DFT results

At the MACE-MPA-0 (machine-learned potential) level, Ta2CdO6 [P4_2/mnm] shows a bulk modulus K of 180 GPa.
According to r2SCAN, Lu2Ba3O7 [I4/mmm] has a bulk modulus K of 102 GPa.